Computed values

intermetallic Ce2In (P6_3/mmc)
functional: r²SCAN+rVV10
unit cell volume (6 atoms): 176.3 Å³